Within DFT (PBEsol), rhombohedral ZnSrSi2O6 (R-3) is found to have a cell volume (hexagonal axes) of 361.8 Å³ and a number of atoms in the cell of 30.

hexagonal MnHf3Sc3Te2 (P-62m) was studied in r2SCAN meta-GGA, where its cell volume (Z = 1) equals 196.7 Å³ and its volume per atom equals 21.85 Å³.

Within r2SCAN meta-GGA, HfMnSi (Pnma) is found to have a cell volume of 187.4 Å³ and a number of atoms in the cell of 12.

trigonal La2GeBr2 (P-3m1) was studied in rev-vdW-DF2, where its cell volume (5 atoms) equals 165.5 Å³.

Within HSE06 hybrid DFT, orthorhombic AgAu2SrGe (Imm2) is found to have a cell volume of 226.2 Å³ and a number of formula units Z of 2.

tetragonal PdPt4FeSb (P4/mmm) was studied in MACE-MPA-0 (machine-learned potential), where its cell volume (7 atoms) equals 118.3 Å³.

CaIrO3F (Pbcn) was studied in r2SCAN meta-GGA, where its cell volume equals 589.9 Å³ and its number of formula units Z equals 8.

trigonal PbClI (P3m1) was studied in r2SCAN+rVV10, where its cell volume (3 atoms) equals 108.4 Å³ and its volume per atom equals 36.14 Å³.